{"compound": "monoclinic Ir₂Au₃", "space_group": "P2₁/c, monoclinic", "method": "r²SCAN", "density [g/cm³]": 19.91, "energy above competing phases [meV/atom]": 38, "cohesive energy [eV/atom]": 4.87, "states at Fermi level [per eV per atom]": 0.53}
{"compound": "triclinic TiNb₂O₅", "space_group": "P-1, triclinic", "method": "r2SCAN+U", "density [g/cm³]": 5.53, "energy above competing phases [meV/atom]": 32}
{"compound": "tetragonal Al₂VO₄", "space_group": "P-4m2, tetragonal", "method": "r2SCAN+U", "density [g/cm³]": 4.18, "energy above competing phases [meV/atom]": 47}
{"compound": "rhombohedral Rh₃Al₄", "space_group": "R-3m, rhombohedral", "method": "r2SCAN+D4", "density [g/cm³]": 6.83, "energy above competing phases [meV/atom]": 75, "states at Fermi level [per eV per atom]": 0.47}
{"compound": "Hf4InBi", "space_group": "Cmmm", "method": "r²SCAN", "density [g/cm³]": 12.97, "mean distance to the nearest neighbour [Å]": 3.063, "lattice constant a [Å]": 5.207, "lattice constant b [Å]": 9.823, "lattice constant c [Å]": 5.197, "mean distance from the Bi site to its 14 nearest neighbours [Å]": 3.275}
{"compound": "amorphous La₃₆.₄Mg₄.₅O₅₉.₁", "method": "r2SCAN+rVV10", "remark": "a learned potential made the glass", "density [g/cm³]": 6.071, "Young's modulus [GPa]": 79.735, "mean coordination of the cations": 6.119, "mean bond length [Å]": 2.420, "formation energy [eV/atom]": -3.554}
{"compound": "Co13Ir2", "space_group": "P-1", "method": "r²SCAN", "density [g/cm³]": 11.10, "energy above competing phases [meV/atom]": 21, "cohesive energy [eV/atom]": 5.03, "states at Fermi level [per eV per atom]": 0.71}
{"compound": "RuAl2Si", "space_group": "R-3m", "method": "r²SCAN", "density [g/cm³]": 4.60, "energy above competing phases [meV/atom]": 255, "cohesive energy [eV/atom]": 4.86, "states at Fermi level [per eV per atom]": 0.41}